compound & symmetry & functional & remark & result \\
\hline
monoclinic Fe$_{3}$CoAs$_{4}$ & Pm & r2SCAN & - & unit-cell volume 111.0 Å³; number of formula units Z 1 \\
hexagonal RbLiMoO$_{4}$ (lithium rubidium molybdate) & P6$_{3}$ & PBEsol & - & unit-cell volume (Z = 2) 251.0 Å³ \\
tetragonal Fe$_{5}$BSi$_{2}$ & I4/mcm & PET-OMat-S (machine-learned potential) & - & unit-cell volume 330.1 Å³; number of formula units Z 4 \\
monoclinic CsRb$_{2}$NbSe$_{3}$Te & Cm & r2SCAN & - & unit-cell volume (Z = 2) 642.1 Å³; volume per atom 40.13 Å³ \\
stannite copper cadmium germanium selenide & - & r2SCAN & - & unit-cell volume (16 atoms) 370.0 Å³; volume per atom 23.12 Å³ \\
trigonal Fe$_{2}$CoIr$_{6}$ & P-31m & optB86b-vdW & - & unit-cell volume (Z = 1) 120.9 Å³; volume per atom 13.43 Å³ \\
tetragonal ordered Cs$_{0.5}$Rb$_{1.5}$S & P-4m2 & PBEsol & - & unit-cell volume (6 atoms) 234.2 Å³ \\
ErOF & R-3m & PBEsol & - & unit-cell volume (hexagonal axes) 229.4 Å³; number of formula units Z 6 \\
cubic Ca$_{3}$InO$_{4}$ & Pm-3m & PBEsol & - & unit-cell volume (Z = 1) 111.0 Å³ \\
tetragonal AgNaO & P4/mmm & PBEsol & - & unit-cell volume 46.13 Å³; number of formula units Z 1 \\
monoclinic Ni$_{3}$In$_{4}$ & C2/m & r2SCAN & - & unit-cell volume 250.3 Å³; number of atoms in the cell 14 \\
Ge4SSe2Te & Pmmm & PBEsol & - & unit-cell volume 175.7 Å³; number of formula units Z 1; volume per atom 21.96 Å³ \\
hexagonal EuHgPb & P6$_{3}$mc & PET-OMat-S (machine-learned potential) & - & unit-cell volume (6 atoms) 181.4 Å³; volume per atom 30.23 Å³ \\
trigonal Ti$_{4}$CAs$_{2}$P & P-3m1 & r2SCAN & - & unit-cell volume 117.8 Å³; number of formula units Z 1 \\
cubic AsS (arsenic(II) sulfide) & Fm-3m & MACE-MPA-0 (machine-learned potential) & - & unit-cell volume 153.3 Å³; number of atoms in the cell 8; volume per atom 19.16 Å³ \\
MnMoO4 & C2/c & rVV10 & not the ground state & unit-cell volume (Z = 4) 290.7 Å³ \\